Crystal  Space group  System  Functional  Remark  Result
BaAg2GeSe4  I222  As substituting for Se, 1 in 16  DFT-PBEsol  -  substitution energy 1.18 eV
Ti<sub>4</sub>AlSiC<sub>2</sub>  P-6m2, #187  Ta-for-Ti substitution (Ta<sub>Ti</sub>) (site 1 of 2), substitution level 1/16  r2SCAN+D3(BJ)  -  density of states within about 0.4 eV of the Fermi level 0.370 states/eV per atom
Bi(0001) on ZnF2(100) (rutile structure)  -  -  r2SCAN+rVV10 with HSE06 band edges  -  electron barrier 0.35 eV
ZnTe  F-43m, #216  complex of a Cl-for-Te substitution and a N-for-Te substitution (Cl<sub>Te</sub>–N<sub>Te</sub>)  DFT-HSE06  the host may rearrange around Cl_Te–N_Te(-2); shallow levels aren't counted  lowest stable charge -2 e
Cs3TlCa2Cl9  P-3m1  -  r2SCAN+rVV10  -  volume 31.8 Å³ per atom
Li<sub>2</sub>Sr<sub>2</sub>Ca<sub>2</sub>Ge<sub>2</sub>Te<sub>4</sub>Se<sub>3</sub>  R-3m, #166  -  DFT-HSE06  -  calculated band gap 1.94 eV
AgCuHgPbTe<sub>4</sub>  I-4, #82  constrained to the AgCuHgGeTe<sub>4</sub> lattice  HSEsol  -  calculated band gap 0.00 eV
BaCuCrF<sub>7</sub>  C2, #5  -  r2SCAN+U  -  hole mass (along c) 11 m_e
La<sub>3</sub>ScO<sub>6</sub>  Cmc2<sub>1</sub>, #36  -  DFT-r2SCAN  -  rms displacement along one axis at 298 K (La) 0.073 Å; rms displacement along one axis at 298 K (Sc) 0.077 Å; rms displacement along one axis at 298 K (O) 0.092 Å
Sr2Cu3Co2N3  P4/nmm  -  DFT-r2SCAN  -  energy of formation -0.17 eV per atom
tetragonal silver indium sulfide (110) grown on cubic sodium fluoride (100)  -  -  r2SCAN+rVV10  -  work of separation 0.277 J/m²; shortest distance across 2.15 Å; interface dipole 1.05 eV
lisiguangite (BiCuPtS<sub>3</sub>)  -  Sn-for-Bi substitution (Sn<sub>Bi</sub>), defect formation energy minimized over growth conditions  r2SCAN with HSE06 band edges  -  formation energy with Fermi level in mid gap 0.38 eV
Ca<sub>2</sub>AlO<sub>4</sub>  I4/mmm, #139  -  Meep, on r2SCAN  -  wire-grid extinction ratio at 248 nm 0.0 dB; wire-grid transmittance at 248 nm 99 %
tetragonal LaNbO<sub>4</sub>  -  -  DFT-HSE06  -  net moment 0.00 μB per atom
Nb<sub>2</sub>P<sub>4</sub>O<sub>15</sub>  P2<sub>1</sub>, #4  Cl-for-O substitution (Cl<sub>O</sub>), Wyckoff position 2a (0.16, 0.21, 0.32)  r2SCAN with HSE06 band edges  further charges may be stable  unpaired electrons (charge +1) 0.00; unpaired electrons (charge 0) 1
Y<sub>2</sub>NbO<sub>5</sub>  C2/m, #12  -  DFT-r2SCAN  -  energy of formation -3.52 eV per atom
Tl<sub>2</sub>BaPaF<sub>8</sub>  I-4m2, #119  -  DFT-r2SCAN  -  electron mass (along c) 27 m_e
Ba3In2O6  I4/mmm  In on Ba's site, site 2a at 0 0 0  DFT-HSE06  -  transition level above valence band (+1/0) 2.09 eV; transition level below conduction band (+1/0) 0.01 eV
Na8Bi3Nb4SbO24  R3  -  DFT-r2SCAN  -  density 5.21 g/cm³; energy above competing phases 46 meV/atom; cohesive energy 4.82 eV/atom
CaLaY<sub>2</sub>In<sub>4</sub>  R-3m, #166  -  DFT-r2SCAN  -  calculated band gap 0.00 eV
Tm2FeAl3  P63/mmc  -  DFT-r2SCAN  4f moments left out  largest atomic moment 2.67 μB; magnetisation 0.00 T; size of the spin polarisation at Fermi level 0.00 %; lead of parallel spins over the best other order -64 meV per magnetic atom
HgSnSeTe  P6<sub>3</sub>mc, #186  -  GLLB-SC  -  hole mass (harmonic mean over directions) 0.310 m_e
Be<sub>4</sub>ZrN<sub>4</sub>  I4/m, #87  -  DFT-r2SCAN  -  shear modulus 149 GPa; Young's modulus 369 GPa
Pt3S2Se2Te2  C2/m  -  DFT-r2SCAN  doubtful: it includes the strain energy of another functional's geometry  energy of formation -0.40 eV per atom